DFT results

formula, symmetry, theory, phonon entropy Sph(50 K) [J/(mol K)], phonon entropy Sph(100 K) [J/(mol K)], phonon entropy Sph(200 K) [J/(mol K)], phonon entropy Sph(298 K) [J/(mol K)], phonon entropy Sph(600 K) [J/(mol K)], phonon entropy Sph(1000 K) [J/(mol K)], observed
chalcopyrite silver indium ditelluride (AgInTe2), -, r2SCAN+rVV10, 43.6, 90.8, 152.4, 190.4, 259.2, 310.0, -
MgZrPd2Sb2, I-42d, r2SCAN, 19.8, 70.2, 153.0, 208.8, 310.2, 386.4, -
CaAsP, Pm, r2SCAN, 8.1, 29.1, 66.6, 93.0, 143.1, 180.9, -
alpha-trigermanium tetranitride (Ge3N4), -, r2SCAN, 3.5, 20.3, 64.4, 104.3, 198.8, 280.7, Ge3N4 (phase not stated): standard entropy = 167 J/(mol K) (298 K)
SrAg2Ge2, I4/mmm, r2SCAN, 32.5, 87.5, 163.0, 210.5, 296.5, 360.0, -
MgGaRhO4, Imma, r2SCAN, 3.5, 18.2, 62.3, 105.7, 207.9, 291.9, -
beta-YPS (Y2Si2O7), -, r2SCAN, 10, 42, 117, 183, 336, 464, -
CdZnTe2, Cm, r2SCAN+rVV10, 35.2, 79.2, 139.6, 177.6, 246.0, 296.8, -